Calculated properties

intermetallic In2Sn (C2/m) was studied in r2SCAN, where its states at Fermi level with spin-orbit coupling equals 0.44 per eV per atom. Within r2SCAN+rVV10, Fm-3m GdSb(100) on P6/mmm ZrB2(10-11) is found to have a work of separation of 1.61 J/m², a shortest distance across of 2.39 Å and a contact potential of -0.04 eV. K4MgBr6 (potassium magnesium bromide) (R-3c) was studied in r2SCAN+rVV10, where its energy above hull equals 0.0 meV/atom, its cohesive energy equals 3.22 eV/atom and its density equals 3.15 g/cm³. RbTl2(CO3)2 (P-1) was studied in r2SCAN+rVV10, where its states at Fermi level with spin-orbit coupling equals 0.15 per eV per atom. Within r2SCAN, InGa7As8 (indium gallium arsenide) (F-43m) is found to have an electronic permittivity of 12.0, an ionic permittivity of 2.14, a refractive index of 3.46, a birefringence of 0.000, a reflectance below the gap of 0.305 and an electronic polarisability of 70.3 Å³ per formula unit. Within r2SCAN+rVV10, a random alloy of Pb0.933Ru0.067Te (Fm-3m) is found to have a mean nearest neighbour distances (Pb–Te) of 3.25 Å and a mean nearest neighbour distances (Ru–Te) of 2.77 Å. ZrTa3C4 (Pm-3m) was studied in MS2, where its density of states within about 0.2 eV of the Fermi level equals 0.279 states/eV per atom. Pd3SbAs (C2/m) was studied in r2SCAN, where its mean Bader basin volume (Pd) equals 17.4 Å³, its mean Bader basin volume (Sb) equals 20.8 Å³ and its mean Bader basin volume (As) equals 17.3 Å³. Within r2SCAN+SOC, p-type conduction in CdZn3O4 (cadmium zinc oxide) (Pmn2_1) (remark: The undoped crystal's own electrons and holes change the coefficient by 10 μV/K or more up to 10¹⁹ per cm³ at 900 K, and the second set's often at heavier doping and lower temperature too. Those values, of which some even have their sign reversed, hang on the gap, and on giving electrons and holes the same relaxation time. r2SCAN usually makes a gap too narrow. HSE06 gives these bands a gap of 1.98 eV) is found to have a Seebeck coefficient at 900 K (doping 1e+18 per cm³) of -111 μV/K, a Seebeck coefficient at 900 K (doping 1e+19 per cm³) of 555 μV/K, a Seebeck coefficient at 900 K (doping 1e+20 per cm³) of 398 μV/K and a Seebeck coefficient at 900 K (doping 1e+21 per cm³) of 210 μV/K. Ba2Al6O11 (barium aluminum oxide) (Pnnm) was studied in r2SCAN, where its nearest neighbours (Al–O) equals 1.74 Å and its nearest neighbours (Ba–O) equals 2.59 Å. A C substitutional on O in columbite titanium(IV) oxide (at the allowed chemical potentials that minimize its formation energy) was studied in r2SCAN with HSE06 band edges (remark: further charges may be stable), where its formation energy with Fermi level at valence band top (charge +4) equals -7.47 eV, its formation energy with Fermi level at valence band top (charge +3) equals -4.44 eV, its formation energy with Fermi level at valence band top (charge +1) equals 1.28 eV, its formation energy with Fermi level at valence band top (charge 0) equals 3.98 eV and its formation energy with Fermi level at valence band top (charge -1) equals 7.04 eV. Within r2SCAN+rVV10, RbCuAuSe2 (Cmme) is found to have a volume of 25.4 Å³/atom. Cu4P3S4 (P-1) was studied in PET-OMAD-S (machine-learned potential), where its volume equals 17.7 Å³/atom. La3AuN (lanthanum gold nitride) (Ima2) was studied in r2SCAN+rVV10, where its interband ε2 (3 eV) equals 6.0 and its interband ε2 (5 eV) equals 6.9. YAm4N5 (yttrium americium nitride) (I4/m) was studied in r2SCAN, where its states at the Fermi level per eV per atom of its element (Y 4d) equals 0.19, its states at the Fermi level per eV per atom of its element (Am 6d) equals 0.17, its states at the Fermi level per eV per atom of its element (Am 5f) equals 1.58 and its states at the Fermi level per eV per atom of its element (N 2p) equals 0.16. Within r2SCAN, intermetallic MoGa12Al6 (R-3) is found to have a quadrupole coupling size (Al) of 6.97 MHz and a highest NQR line (Al) of 2.09 MHz. Within r2SCAN+U, Fe2InO4 (iron indium oxide) (C2/m) is found to have a bulk modulus of 171 GPa. Within HSE06, Ba2Ge3Si (Imm2) is found to have a theoretical band gap of 0.00 eV. CsRb2Bi (Fm-3m) was studied in PBEsol+D3(BJ) (remark: without LO-TO splitting), where its highest zone-center phonon equals 81 cm-1. barium hexafluoridoplatinate(IV) (BaPtF6) (R-3m) was studied in PBEsol, where its lowest optical phonon at the zone centre (negative if imaginary) equals -39.18 cm⁻¹. Ca3Mo2O7 (calcium molybdenum oxide) (Cmc2_1) was studied in HSE06, where its theoretical least direct gap equals 1.64 eV. Within r2SCAN+rVV10, CaAs2O6 (P-31m) is found to have a formation energy of -2.00 eV/atom. LaGaSb2 (C2221) was studied in r2SCAN+rVV10, where its reflectance (450 nm) equals 49 %, its reflectance (550 nm) equals 48 %, its reflectance (633 nm) equals 47 % and its reflectance (650 nm) equals 48 %. Within r2SCAN+SOC, electrons in Ca5Si2N6 (C2/c) is found to have a highest power factor over relaxation time (with a coefficient of at least 100 microvolt per K, 300 K) of 3.3 ×10¹⁰ W/(m K² s).